Computed values

r²SCAN predicts that the (210) surface plane of tetragonal Ga$_3$Mo$_2$Ta$_7$ (space group P4$_2$/mmc, No. 131) has a surface energy σ of 2.33 J/m².